First-principles data

r2SCAN shifted to the HSE06 gap gives Mg2Al3MoS8 (R-3m, No. 166) a refractive index at 589 nm (across c) of 2.42 and a refractive index at 589 nm (along c) of 2.56.
r2SCAN shifted to the HSE06 gap gives ErPaN2Se (I4mm, No. 107) a refractive index at 589 nm (across c) of 3.30 and a refractive index at 589 nm (along c) of 2.92.
r2SCAN+rVV10 shifted to the HSE06 gap predicts that Tl3OBr (P63/mmc, No. 194) has a refractive index at 589 nm (across c) of 3.19 and a refractive index at 589 nm (along c) of 2.86.
r2SCAN shifted to the HSE06 gap predicts that Ca3PuN4 (P2/c) has a refractive index at 589 nm (at 16° from c) of 2.40, a refractive index at 589 nm (at 37° from a) of 2.90 and a refractive index at 589 nm (along b) of 3.69.
r2SCAN shifted to the HSE06 gap predicts that LiCm2RuO6 (P21/c, No. 14) has a refractive index at 589 nm (along c) of 2.73, a refractive index at 589 nm (perpendicular to the bc plane) of 2.83 and a refractive index at 589 nm (along b) of 2.90.
r2SCAN+U+rVV10 shifted to the HSE06 gap gives CsTl2MoCl8 (P2/m) a refractive index at 589 nm (along b) of 1.54, a refractive index at 589 nm (nearly perpendicular to the ab plane) of 1.60 and a refractive index at 589 nm (at 5° from a) of 2.30.
r2SCAN+U+rVV10 shifted to the HSE06 gap predicts that Cs2CoCl4 (Pnma) has a refractive index at 589 nm (along a) of 1.69, a refractive index at 589 nm (along b) of 1.68 and a refractive index at 589 nm (along c) of 1.68. In experiments on it, the refractive index is 1.584 (greatest principal value) and the refractive index is 1.575 (least principal value).
r2SCAN shifted to the HSE06 gap gives RuOF (P42/m, No. 84) a refractive index at 589 nm (across c) of 2.97 and a refractive index at 589 nm (along c) of 1.86.
r2SCAN+rVV10 shifted to the HSE06 gap predicts that K(NH3)2Br (C2/c, No. 15) has a refractive index at 589 nm (nearly perpendicular to the bc plane) of 1.59, a refractive index at 589 nm (along b) of 1.60 and a refractive index at 589 nm (at 8° from c) of 1.63.
r2SCAN+rVV10 shifted to the HSE06 gap predicts that Cs3KPo2 (P-4m2, No. 115) has a refractive index at 589 nm (across c) of 2.16 and a refractive index at 589 nm (along c) of 2.17.
r2SCAN+rVV10 shifted to the HSE06 gap gives K3Y3MnS8 (R-3m, No. 166) a refractive index at 589 nm (across c) of 2.34 and a refractive index at 589 nm (along c) of 2.33.
r2SCAN+rVV10 shifted to the HSE06 gap gives α-vanadium(V) oxide (Pmmn, No. 59) a refractive index at 589 nm (along a) of 2.32, a refractive index at 589 nm (along b) of 2.42 and a refractive index at 589 nm (along c) of 2.38. In the lab, V2O5 (Pmmn) shows a refractive index of 2.42.
r2SCAN shifted to the HSE06 gap gives BaCa2CuF8 (P-1, No. 2) a refractive index at 589 nm (at 44° from b) of 1.45, a refractive index at 589 nm (at 40° from c) of 1.48 and a refractive index at 589 nm (at 48° from a) of 1.48.
r2SCAN+U+rVV10 shifted to the HSE06 gap gives BaMnGe2Cl8 (P-1, No. 2) a refractive index at 589 nm (at 7° from c) of 1.94, a refractive index at 589 nm (at 31° from a) of 1.97 and a refractive index at 589 nm (at 45° from b) of 2.01.